Simulation summary

At the r²SCAN level, a Rh3ZnIn3(01-12) slab (R-3m, no. 166) (top layer half a layer of RhZnIn, then Rh2In2) shows a displacement of surface rhodium atoms away from the middle of the slab of -0.29 angstrom, a displacement of surface zinc atoms away from the middle of the slab of -0.41 angstrom and a displacement of surface indium atoms away from the middle of the slab of 0.08 angstrom.
At the r2SCAN+U level, a BaFe4InO7(001) slab (P21, no. 4) (top layer O, then Fe, O and Fe) shows a displacement of surface oxygen atoms away from the middle of the slab of -0.48 angstrom.